Computed values

crystal	symmetry	case	functional	remark	result
Cd$_{2}$HgTe$_{2}$Se	Cmc2$_{1}$	electrons as charge carriers	r2SCAN with spin–orbit coupling	The undoped crystal's own electrons and holes change the coefficient by 10 μV/K or more up to 10¹⁸ per cm³ at 900 K, and the second set's often at heavier doping and lower temperature too. Those values hang on the gap, and on giving electrons and holes the same relaxation time. r2SCAN usually makes a gap too narrow. HSE06 gives these bands a gap of 0.78 eV	highest power factor normalised by the relaxation time at room temperature 0.87 ×10¹⁰ W/(m K² s); highest power factor normalised by the relaxation time at 600 K 2.4 ×10¹⁰ W/(m K² s); highest power factor normalised by the relaxation time at 900 K 4.5 ×10¹⁰ W/(m K² s)
ordered ZnSn$_{0.5}$Si$_{0.5}$P$_{2}$	I$\bar{4}$	electrons as charge carriers	r2SCAN with spin–orbit coupling	-	maximum power factor per unit relaxation time (PF/τ) for Seebeck magnitudes ≥ 100 μV/K at room temperature 2.7 ×10¹⁰ W/(m K² s)
delafossite CuGaO2	R-3m	holes	HSE06 with spin–orbit coupling	-	highest power factor normalised by the relaxation time at room temperature 51 ×10¹⁰ W/(m K² s); highest power factor normalised by the relaxation time at 600 K 87 ×10¹⁰ W/(m K² s); highest power factor normalised by the relaxation time at 900 K 110 ×10¹⁰ W/(m K² s)
SnCa$_{3}$Sr$_{3}$S$_{8}$	R$\bar{3}$m	electrons as charge carriers	HSE06 with spin–orbit coupling	-	highest power factor normalised by the relaxation time at room temperature 2.5 ×10¹⁰ W/(m K² s); highest power factor normalised by the relaxation time at 600 K 6.7 ×10¹⁰ W/(m K² s); highest power factor normalised by the relaxation time at 900 K 12 ×10¹⁰ W/(m K² s)
CdAsP	I2$_{1}$2$_{1}$2$_{1}$	hole carriers	HSE06 with spin–orbit coupling	-	highest power factor normalised by the relaxation time at room temperature 10 ×10¹⁰ W/(m K² s); highest power factor normalised by the relaxation time at 600 K 27 ×10¹⁰ W/(m K² s); highest power factor normalised by the relaxation time at 900 K 44 ×10¹⁰ W/(m K² s)
Sn$_{2}$BiYO$_{7}$	Imma	electrons as charge carriers	HSE06 with spin–orbit coupling	-	highest power factor normalised by the relaxation time at room temperature 3.9 ×10¹⁰ W/(m K² s); highest power factor normalised by the relaxation time at 600 K 10 ×10¹⁰ W/(m K² s); highest power factor normalised by the relaxation time at 900 K 16 ×10¹⁰ W/(m K² s)
Zn(HSeO$_{3}$)$_{2}$·2H$_{2}$O	P2$_{1}$/c	electrons as charge carriers	HSE06 with spin–orbit coupling	-	highest power factor normalised by the relaxation time at room temperature 8.6 ×10¹⁰ W/(m K² s); highest power factor normalised by the relaxation time at 600 K 20 ×10¹⁰ W/(m K² s); highest power factor normalised by the relaxation time at 900 K 25 ×10¹⁰ W/(m K² s)
rock-salt LaN	Fm$\bar{3}$m	hole carriers	r2SCAN with spin–orbit coupling	The undoped crystal's own electrons and holes change the coefficient by 10 μV/K or more up to 10¹⁹ per cm³ at 300 K, up to 10²⁰ at 600 K and up to 10²⁰ at 900 K, and the second set's often at heavier doping and lower temperature too. Those values, of which some even have their sign reversed, hang on the gap, and on giving electrons and holes the same relaxation time. r2SCAN usually makes a gap too narrow. HSE06 gives these bands a gap of 0.65 eV	maximum power factor per unit relaxation time (PF/τ) for Seebeck magnitudes ≥ 100 μV/K at room temperature 15 ×10¹⁰ W/(m K² s)
DyCuGe	P63mc	electrons	r2SCAN with spin–orbit coupling	The undoped crystal's own electrons and holes change the coefficient by 10 μV/K or more up to 10²¹ per cm³ at 300 K, up to 10²¹ at 600 K and up to 10²¹ at 900 K, and the second set's often at heavier doping and lower temperature too. Those values hang on the overlap, and on giving electrons and holes the same relaxation time. r2SCAN can close a real gap. In the DFT code and without spin-orbit coupling, HSE06 gives these bands no gap	highest power factor normalised by the relaxation time at room temperature 3.8 ×10¹⁰ W/(m K² s); highest power factor normalised by the relaxation time at 600 K 12 ×10¹⁰ W/(m K² s); highest power factor normalised by the relaxation time at 900 K 20 ×10¹⁰ W/(m K² s)
In$_{2}$CdSiAs$_{4}$	I$\bar{4}$2m	hole carriers	HSE06 with spin–orbit coupling	-	maximum power factor per unit relaxation time (PF/τ) for Seebeck magnitudes ≥ 100 μV/K at room temperature 8.1 ×10¹⁰ W/(m K² s); maximum power factor per unit relaxation time (PF/τ) for Seebeck magnitudes ≥ 100 μV/K at 600 K 30 ×10¹⁰ W/(m K² s)
In$_{2}$S$_{3}$	I4$_{1}$md	hole carriers	r2SCAN with spin–orbit coupling	-	highest power factor normalised by the relaxation time at room temperature 12 ×10¹⁰ W/(m K² s); highest power factor normalised by the relaxation time at 600 K 21 ×10¹⁰ W/(m K² s); highest power factor normalised by the relaxation time at 900 K 24 ×10¹⁰ W/(m K² s)
chalcopyrite BeSiAs$_{2}$	I$\bar{4}$2d	hole carriers	r2SCAN with spin–orbit coupling	-	maximum power factor per unit relaxation time (PF/τ) for Seebeck magnitudes ≥ 100 μV/K at room temperature 8.1 ×10¹⁰ W/(m K² s); maximum power factor per unit relaxation time (PF/τ) for Seebeck magnitudes ≥ 100 μV/K at 600 K 33 ×10¹⁰ W/(m K² s)